DFT results

With r2SCAN meta-GGA, we obtain for Cr4MoV3 (Pmmm) an E_f of 0.04 eV/atom.